Simulation summary

When BaTiS3 (space group R-3c) is calculated with PBEsol+DMFT, the largest screened d-shell local moment in the paramagnetic phase is 0.028 μ_B and the highest instantaneous on-site magnetic moment of the d electrons is 1.463 μ_B.